First-principles data

## Cs2Ag3In5Te10 (C2/c), temperature: 300
Boltzmann equation in PET-MAD, on a structure that the potential relaxed and DFT didn't results
direction-averaged lattice thermal conductivity at 300 K from the phonon BTE with a machine-learning interatomic potential: 0.35 W/(m K)
maximum directional lattice thermal conductivity κ_lat at T = 300 K (BTE with MLIP force constants): 0.45 W/(m K)
phonon thermal conductivity κph in the direction where it is lowest, from the Boltzmann equation with an ML potential at 300 K: 0.22 W/(m K)
anisotropy factor κ_lat(max)/κ_lat(min) at T = 300 K from the BTE with MLIP force constants: 2.01
orientation-averaged phonon thermal conductivity at 300 K excluding phonon-isotope scattering (BTE with MLIP force constants): 0.35 W/(m K)
average phonon broadening relative to mode frequency at 300 K from the BTE with a machine-learning force field: 4.44 %

## tetragonal Ta₅C₄ (I4/m)
r2SCAN meta-GGA results
mass density: 14.53 g cm⁻³
E_compound − E_competing phases: 24 meV atom⁻¹
energy of cohesion: 8.50 eV atom⁻¹
D(EF): 0.31 per eV per atom

## xenotime-type holmium arsenate, V_O, growth conditions giving the lowest defect formation energy
r2SCAN with HSE06 band edges results
remark: further charges may be stable
formation energy at the VBM for charge state +2: -3.59 eV
formation energy at the VBM for charge state +1: -1.30 eV
formation energy at the VBM for charge state 0: 0.58 eV

## Fe4CoNi3 (P4mm), +3% biaxial strain in the (100) plane
MEAM (force field) results
cell volume per atom: 11.9 A^3/atom

## cubic CoPtZnAl (F4̄3m)
r2SCAN meta-GGA results
ε2 at 3 eV excluding the intraband (Drude) term: 8.8
ε2 at 5 eV excluding the intraband (Drude) term: 7.0

## amorphous Si₀.₂₂₁B₀.₃₂₄N₀.₄₅₆:H (32 at.% H, density 2.492 g/cm³)
r2SCAN+rVV10 results
remark: a learned potential made the glass
harmonic cV at 100 K: 0.187 J/(g K)
harmonic cV at 150 K: 0.362 J/(g K)
harmonic cV at 200 K: 0.543 J/(g K)
harmonic cV at 250 K: 0.721 J/(g K)
harmonic cV at 300 K: 0.886 J/(g K)
harmonic cV at 400 K: 1.16 J/(g K)

## orthorhombic La₂Mg₄NiAu (Amm2)
r2SCAN meta-GGA results
unscreened Drude plasma energy: 3.09 eV
lowest bare plasma energy over all polarisations: 2.54 eV
lowest plasmon frequency: 11.11 eV
LSPR quality factor −ε′/ε″ (λ = 633 nm): 0.30
solar absorptance at zero transmittance: 38 %
visible light transmittance of a 10 nm film: 22 %

## tetragonal HfZn₂In (P4/mmm)
r2SCAN meta-GGA results
lightness in the CIE L*a*b* color space: 78
CIELAB a* (+ red, − green): -2
b* coordinate in CIELAB colour space: 2
colour coordinate C* (CIELAB): 3